Within r2SCAN meta-GGA, Y₂RhIrZn (Imm2) is found to have a unscreened plasma energy of free electrons of 4.11 eV, a least unscreened plasma energy over polarisations of 3.45 eV, a lowest plasmon of 12.36 eV, a sunlight absorbed by an opaque piece of 46 %, a daylight through a 10 nm film of 33 % and a width of hyperbolic range of 0.00 eV. Within r2SCAN meta-GGA, RbNaIn4 (P6/mmm) is found to have a unscreened plasma energy of free electrons of 3.22 eV, a least unscreened plasma energy over polarisations of 2.46 eV, a lowest plasmon of 9.83 eV, a sunlight absorbed by an opaque piece of 47 %, a daylight through a 10 nm film of 15 % and a width of hyperbolic range of 0.00 eV. Within r2SCAN meta-GGA, Rb4SSe (P4/mmm) (remark: doubtful) is found to have a hole mass (harmonic mean over directions) of 2.906 m_e. Rb2HfBr5F (I4mm) was studied in r2SCAN+rVV10, where its electron density of states mass equals 3.9 m_e, its effective density of conduction states at 300 K equals 1.9e+20 per cm³, its distance to the next conduction band equals 0.54 eV, its hole mass equals 1.3 m_e, its hole density of states mass equals 3.2 m_e and its effective density of valence states at 300 K equals 1.5e+20 per cm³. Pnnm InS(010) on I4/mmm Cs2HgO2(101) was studied in r2SCAN+rVV10, where its work of separation equals 0.28 J/m², its shortest distance across equals 3.58 Å and its interface dipole equals 2.21 eV. Within r2SCAN meta-GGA, MgRh₄In₃ (I4/mmm) is found to have a states at the Fermi level of 0.16 per eV per atom. Sr on La's site next to a vacancy of La in hexagonal La2O3 (P-3m1) was studied in HSE06 hybrid DFT (remark: the host may rearrange around Sr_La–v_La(-2); the host may rearrange around v_La(-1)), where its binding energy (positive if they attract) (Sr_La(-1) + v_La(-1) → Sr_La–v_La(-2)) equals 0.22 eV. La₂ZnHfO₆ (R3̄) was studied in r2SCAN meta-GGA, where its gap slope with pressure equals -13.5 meV/GPa, its calculated gap slope with log volume equals 2.12 eV, its calculated least direct gap slope with log volume equals 2.12 eV and its hydrostatic bulk modulus equals 157 GPa. the (0001) InHf₂AsTe₂ surface (P3̄m1) was studied in r2SCAN+rVV10, where its surface energy equals 0.21 J/m2. Ba₄BiAsO₈ (Cmmm) (+1.5% uniaxial deformation along [100], cell otherwise fixed) was studied in HSE06 hybrid DFT, where its calculated band gap equals 2.60 eV. Within r2SCAN meta-GGA, Y₄SiSe₃ (I4/mmm) (remark: metallic, and in good metals electrons carry most of the heat) is found to have a bulk over shear modulus of 1.55, a longitudinal sound speed of 5.26 km/s, a transverse sound speed of 3.09 km/s, a mean sound speed of 3.43 km/s, a Debye temperature of 353 K and a minimum lattice thermal conductivity of 0.76 W/(m K). Within r2SCAN shifted to the HSE06 gap, Ba₂ZnMoN₄ (Pmmn) is found to have a refractive index at long wavelengths of 2.48, an electronic permittivity of 6.13, a refractive index at 589 nm of 2.69, a birefringence at long wavelengths of 0.129, a birefringence at 589 nm of 0.351 and an onset of direct absorption at 1 per μm of 2.16 eV. Within r2SCAN+rVV10 with HSE06 band edges, F-43m ZnTe(100) on Ima2 Ba2In2O5(100) is found to have a valence offset (film less substrate) of 0.16 eV and a conduction offset (film less substrate) of 0.01 eV. FeGa₂Al₆ (P4/nbm) was studied in r2SCAN meta-GGA, where its volume equals 16.5 Å³/atom. Mg₄TeSe₂S (P4̄m2) was studied in r2SCAN meta-GGA, where its magnetic moment equals 0.00 μB/atom. Within r2SCAN+U, BaCrF5 (P212121) is found to have an electron mass (along a) of 20 m_e and an electron mass (along c) of 33 m_e. Within r2SCAN+U shifted to the HSE06 gap, FrBa₂Ni₂F₉ (R3m) is found to have a refractive index at 589 nm (across c) of 1.62 and a refractive index at 589 nm (along c) of 1.61. Within HSE06 hybrid DFT, Y₈Pt₃Se₄S (R3̄m) is found to have a calculated band gap of 0.00 eV. Within r2SCAN meta-GGA, Sc₅FeCu₄ (P4/mmm) is found to have a calculated band gap of 0.00 eV. A hafnium interstitial (Hfᵢ) in Li₂HfO₃ (C2/c) (at the defect's most favorable μ limit) was studied in r2SCAN with HSE06 band edges (remark: further charges may be stable), where its formation energy with Fermi level at valence band top (charge 0) equals 5.29 eV and its formation energy with Fermi level at valence band top (charge -1) equals 10.94 eV. CaTaO₃ (R3c) was studied in HSE06 hybrid DFT, where its density of states within about 0.2 eV of the Fermi level equals 0.253 states/eV per atom. Electrons in RbAlAs2O7 (P-1) was studied in r2SCAN + spin-orbit coupling, where its Seebeck coefficient at 900 K (doping 1e+18 per cm³) equals -548 μV/K, its Seebeck coefficient at 900 K (doping 1e+19 per cm³) equals -351 μV/K and its Seebeck coefficient at 900 K (doping 1e+20 per cm³) equals -168 μV/K. Within r2SCAN+rVV10 with HSE06 band edges, a cubic ZnSe(110)/tetragonal AlInP₂(100) [zincblende (110)] stack is found to have a valence offset (film less substrate) of -0.358 eV and a conduction offset (film less substrate) of -0.204 eV. Within r2SCAN meta-GGA, Be2Cd2Se3Te (Pm) is found to have a calculated smallest direct gap of 1.146 eV. Within rMS-RPBEl, PtPd₂Au (P4/mmm) (biaxial ε_∥ = +2%, (001) plane) (remark: doubtful) is found to have an energy relative to the unstrained cell of 4.501 meV/atom. Within MACE-MPA-0 (machine-learned potential), Y₂Pt₂NiPdIn₂ (P3m1) (1/1 superlattice) is found to have a formation energy of -0.80 eV/atom. Within r2SCAN+rVV10 with HSE06 band edges, a triclinic Fe₃Al₂Si₃(001)/tetragonal Th₂N₂Te(101) stack is found to have a valence offset (film less substrate) of 0.99 eV and a conduction offset (film less substrate) of -0.05 eV. NbNiAs₂ (Pnma) was studied in r2SCAN meta-GGA, where its unscreened plasma energy of free electrons equals 2.70 eV, its least unscreened plasma energy over polarisations equals 2.34 eV, its lowest plasmon equals 20.98 eV, its sunlight absorbed by an opaque piece equals 47 %, its daylight through a 10 nm film equals 26 % and its width of hyperbolic range equals 0.00 eV. Within r2SCAN meta-GGA, BaAgScF₆ (P3̄1c) is found to have a shear modulus of 12.5 GPa, a Young's modulus of 34.7 GPa, a Poisson ratio of 0.38, a density of 4.14 g/cm³, a hydrostatic bulk modulus of 47.0 GPa and a universal anisotropy index of 2.8. Within r2SCAN meta-GGA, the (110) surface of Ni4N (Pm-3m) (ending in half a plane of Ni over Ni2N) is found to have an outer atoms move out from slab middle (Ni) of -0.19 Å. Within HSE06 hybrid DFT, V₃TeI₄Br₃ (P1) is found to have a calculated band gap of 1.51 eV. La4InGe3 (Pmm2) was studied in r2SCAN meta-GGA, where its formation energy equals -0.86 eV/atom.